First-principles data

Crystal  Space group  Functional  Result
monoclinic SnCSi3  #8  PET-OMAD-S (machine-learned potential)  conventional cell volume (20 atoms) 354.1 Å³
monoclinic TaNb2VO10  #6  MACE-MPA-0 (machine-learned potential)  conventional cell volume 197.3 Å³; number of atoms in the cell 14; volume per atom 14.09 Å³
hexagonal Y3Rh9Sn3Si2  #189  DFT (r2SCAN)  conventional cell volume 287.1 Å³; number of formula units Z 1
Zr3Ge3N8  R-3m  DFT (PBE)  conventional cell volume (hexagonal axes, 42 atoms) 507.5 Å³